Calculated properties

Ag7SnSe6 (No. 146), 119Sn Mössbauer effect; DFT-r2SCAN; Sn Mössbauer isomer shift with respect to CaSnO3 or SnO2 1.84 mm/s; Mössbauer quadrupole splitting of tin 0.06 mm/s; Sn-site Vzz -0.66 ×10²¹ V/m²; tin electric field gradient (EFG) asymmetry parameter 0.00
Sn4S5 (I4/m), 119Sn Mössbauer spectrum; r²SCAN+rVV10; Sn Mössbauer isomer shift with respect to CaSnO3 or SnO2 3.15 mm/s; Mössbauer quadrupole splitting of tin -0.28 mm/s; Sn-site Vzz 3.18 ×10²¹ V/m²; tin electric field gradient (EFG) asymmetry parameter 0.62
HgSnI2 (R3m), 119Sn Mössbauer spectrum; r²SCAN+rVV10; Sn Mössbauer isomer shift with respect to CaSnO3 or SnO2 4.03 mm/s; Mössbauer quadrupole splitting of tin -0.05 mm/s; Sn-site Vzz 0.59 ×10²¹ V/m²; tin electric field gradient (EFG) asymmetry parameter 0.00
PtSn4 (No. 125), 119Sn Mössbauer effect; DFT-r2SCAN; Sn Mössbauer isomer shift with respect to CaSnO3 or SnO2 2.49 mm/s; Mössbauer quadrupole splitting of tin 0.39 mm/s; Sn-site Vzz -4.61 ×10²¹ V/m²; tin electric field gradient (EFG) asymmetry parameter 0.30
Ba2IrSnN (No. 123), 119Sn Mössbauer effect; r²SCAN+rVV10; Sn Mössbauer isomer shift with respect to CaSnO3 or SnO2 2.35 mm/s; Mössbauer quadrupole splitting of tin -1.40 mm/s; Sn-site Vzz 16.9 ×10²¹ V/m²; tin electric field gradient (EFG) asymmetry parameter 0.00
SnSbSe2Br (No. 11), 119Sn Mössbauer effect; r²SCAN+rVV10; Sn Mössbauer isomer shift with respect to CaSnO3 or SnO2 3.59 mm/s; Mössbauer quadrupole splitting of tin 0.78 mm/s; Sn-site Vzz -9.28 ×10²¹ V/m²; tin electric field gradient (EFG) asymmetry parameter 0.25
Pd2Au6Sn (P42/mnm), 119Sn Mössbauer spectrum; DFT-r2SCAN; Sn Mössbauer isomer shift with respect to CaSnO3 or SnO2 1.80 mm/s; Mössbauer quadrupole splitting of tin -1.23 mm/s; Sn-site Vzz 14.3 ×10²¹ V/m²; tin electric field gradient (EFG) asymmetry parameter 0.49
Ba2SrAl2Sn2 (Immm), 119Sn Mössbauer spectrum; DFT-r2SCAN; Sn Mössbauer isomer shift with respect to CaSnO3 or SnO2 1.86 mm/s; Mössbauer quadrupole splitting of tin 0.48 mm/s; Sn-site Vzz -5.58 ×10²¹ V/m²; tin electric field gradient (EFG) asymmetry parameter 0.53
Pd8SnAs2 (No. 12), 119Sn Mössbauer effect; DFT-r2SCAN; Sn Mössbauer isomer shift with respect to CaSnO3 or SnO2 1.54 mm/s; Mössbauer quadrupole splitting of tin -0.75 mm/s; Sn-site Vzz 9.00 ×10²¹ V/m²; tin electric field gradient (EFG) asymmetry parameter 0.16
Tl2ZnSnBr6 (R-3), 119Sn Mössbauer spectrum; r²SCAN+rVV10; Sn Mössbauer isomer shift with respect to CaSnO3 or SnO2 4.15 mm/s; Mössbauer quadrupole splitting of tin -0.19 mm/s; Sn-site Vzz 2.27 ×10²¹ V/m²; tin electric field gradient (EFG) asymmetry parameter 0.00